r2SCAN gives Ra<sub>2</sub>AcBiO<sub>6</sub> in P2<sub>1</sub> a magnetic moment of 0.00 μB/formula unit.
r2SCAN gives NiRuP in F-43m a magnetic moment per formula unit of 0.00 μB.
r2SCAN gives VRuAs in F-43m a net magnetic moment of 0.00 μB per formula unit.
r2SCAN predicts that KCrF<sub>2</sub>Cl<sub>2</sub> in P4/mmm (remark: not the ground state) has a total spin moment of 3.0 μB/formula unit.
r2SCAN predicts that HfMo6S8 in P-1 has a total magnetic moment per formula unit of 0.00 μB.
r2SCAN gives Fe<sub>2</sub>TaVO<sub>8</sub> in Amm2 (remark: another spin order may be lower) a magnetic moment per formula unit of 10.00 μB.
MVS gives Ti<sub>2</sub>FeCoNi<sub>2</sub>GaAl in Pmm2 (remark: another spin order may be lower) a magnetic moment of 3.00 μB per formula unit.
LDA predicts that Co<sub>2</sub>PtNi in Cmmm (remark: another spin order may be lower) has a total spin moment of 4.36 μB/formula unit.
optB86b-vdW predicts that Mn<sub>3</sub>Cu in Pm-3m (remark: other calculations of this phase find no net moment) has a magnetic moment per formula unit of 1.41 μB.
r2SCAN+U+rVV10 gives Cu<sub>2</sub>Br<sub>3</sub>F in C2/m a magnetic moment of 0.00 μB per formula unit.
r2SCAN predicts that AgHg<sub>2</sub>AlS<sub>4</sub> in I-4 has a total spin moment of 0.00 μB/formula unit.
r2SCAN predicts that Sc<sub>3</sub>O in P6<sub>3</sub>22 has a magnetic moment of 0.00 μB/formula unit.
PBEsol gives Ag5RhPt2 in P3m1 a net magnetic moment per formula unit of 0.15 μB.
r2SCAN predicts that MgGa<sub>2</sub> in P-62m has a net moment per formula unit of 0.00 μB.
r2SCAN predicts that SrEuTiO4 in I4mm has a net magnetic moment of 0.00 μB/formula unit.
r2SCAN gives FeScGaAlN<sub>4</sub> in I4/mmm a total magnetic moment per formula unit of 0.00 μB.
PBE+U gives FeTi<sub>2</sub>As<sub>2</sub>O<sub>10</sub> in P2<sub>1</sub>/c (remark: another spin order may be lower) a total spin moment of 4.00 μB per formula unit.
rev-vdW-DF2+SOC gives UCu2P2 in P-3m1 (remark: other calculations of this phase find no net moment) a magnetic moment of 1.77 μB per formula unit.
r2SCAN gives CsKTa<sub>2</sub>O<sub>6</sub> in C2/m a total magnetic moment of 0.00 μB per formula unit.
r2SCAN+rVV10 predicts that Cr<sub>2</sub>SiO<sub>8</sub> in P-3 has a magnetic moment of 0.00 μB per formula unit.
HSE06+D3 predicts that CdInSbTe in R3m has a magnetic moment per formula unit of 0.00 μB.
r2SCAN predicts that SrPdAs in P63/mmc has a total magnetic moment of 0.00 μB per formula unit.
r2SCAN gives Fe<sub>2</sub>Pt<sub>5</sub> in C2/c a total spin moment per formula unit of 8.50 μB.
r2SCAN+D3(BJ) predicts that NbV<sub>2</sub>S<sub>6</sub> in Cm (remark: another spin order may be lower) has a total spin moment of 2.91 μB/formula unit.
r2SCAN gives LiCrSe<sub>2</sub> in P6<sub>3</sub>/mmc a net moment of 0.00 μB/formula unit.
vdW-DF-cx gives Cs<sub>2</sub>KMnF<sub>6</sub> in Fm-3m a total spin moment per formula unit of 4.0 μB.
r2SCAN gives Ca<sub>7</sub>Ni<sub>13</sub> in P-6m2 (remark: the magnetic order is undecided) a total magnetic moment of 1.83 μB per formula unit.
r2SCAN predicts that MnV<sub>11</sub>N<sub>6</sub>H<sub>2</sub> in Imm2 has a total spin moment of 0.13 μB/formula unit.
PBEsol predicts that A15 V3Ga in Pm-3n (remark: other calculations of this phase find no net moment) has a magnetic moment of 0.66 μB per formula unit.
PBEsol predicts that NiCo<sub>2</sub>CuSn<sub>2</sub> in Immm has a net moment of 0.46 μB/formula unit.
HSEsol gives CsNaTe in P4/nmm a net magnetic moment per formula unit of 0.00 μB.
r2SCAN predicts that Sc<sub>13</sub>Mg<sub>3</sub> in Amm2 has a magnetic moment of 7.47 μB per formula unit.